[DFT (r2SCAN)] lead platinum tin oxide (Pb3Pt2Sn5O20) in Cmmm, No. 65, (110) surface plane: surface energy per unit area = 1.34 J m-2
[hybrid DFT (HSE06)] rubidium lanthanum rhenium nitride (Rb2LaReN4) in I-4, No. 82: cell volume per atom = 21.8 A^3/atom
[r²SCAN+rVV10 shifted to the HSE06 gap] cesium yttrium cadmium bromide (CsYCd2Br8) in C2/m, No. 12: refractive index along the b axis at 589 nm = 1.85, refractive index n at 23° from [100] (λ = 589 nm) = 1.87, index of refraction at 589 nm for light polarized 12° from the c-axis = 1.91
[DFT (r2SCAN)] TiNi3 on AlGaN2(000-1): interface energy E_int = 1.74 J m-2
[r²SCAN + spin-orbit coupling] rubidium selenide (Rb2Se2) in P-62m, No. 189, holes (remark: The undoped crystal's own electrons and holes change the coefficient by 10 μV/K or more up to 10¹⁹ per cm³ at 900 K, and the second set's often at heavier doping and lower temperature too. Those values hang on the gap, and on giving electrons and holes the same relaxation time. r2SCAN usually makes a gap too narrow. HSE06 gives these bands a gap of 1.74 eV): maximum S²σ/τ at 300 K = 10 ×10¹⁰ W/(m K² s), maximum S²σ/τ at 600 K = 22 ×10¹⁰ W/(m K² s), maximum S²σ/τ at 900 K = 27 ×10¹⁰ W/(m K² s)
[DFT (r2SCAN)] BeGeAsP in I212121, No. 24, at 600 K: percentage ratio of third-order to harmonic forces under classical thermal sampling = 21, percentage contribution of four-phonon processes to the scattering of heat-carrying phonons = 12, coherence contribution to lattice thermal conductivity in percent = 0.00
[r²SCAN+rVV10] BiSbAs in Cm, No. 8: ρλ figure of merit along the worst transport axis = 217 ×10⁻¹⁶ Ω m²
[r²SCAN+rVV10] scandium indium telluride (Sc2InTe4) in Cmcm, No. 63: B0 = 48 GPa
[r²SCAN+U] CoSi(BO3)2 in R-3, No. 148, at 300 K: κph ∥ a = 23 W/mK, lattice thermal conductivity along the b axis = 23 W/mK, phonon thermal conductivity parallel to c = 16 W/mK
[DFT (r2SCAN)] LaGa2Al intermetallic in C2/m, No. 12: Ga 4p electron count per atom (filled states) = 2.2, band center ε_4p − EF of occupied Ga states = -3.06 eV, Al 3p electron count per atom (filled states) = 1.9, band center ε_3p − EF of occupied Al states = -3.56 eV
[r²SCAN shifted to the HSE06 gap] rubidium silver fluoride (Rb4AgF5) in I4, No. 79: photon energy hν at the 1 per micron onset of direct absorption = 5.66 eV, calculated absorption onset relative to the band gap = 0.91 eV, photon energy hν at the 10 per micron onset of direct absorption = 7.43 eV, direct absorption coefficient at 589 nm = 0.00 per μm, photovoltaic efficiency limit of a 0.5 μm film from direct optical transitions = 0.0 %
[r²SCAN+U] Ba4MnRuO8 in Cmmm: Ba 5p electron count per atom (filled states) = 5.9, centre of gravity of the occupied Ba 5p states with respect to the top of the valence band = -11.66 eV, Mn 3d electron count per atom (filled states) = 4.9, centre of gravity of the occupied Mn 3d states with respect to the top of the valence band = -3.78 eV, Ru 4d electron count per atom (filled states) = 5.6, centre of gravity of the occupied Ru 4d states with respect to the top of the valence band = -4.55 eV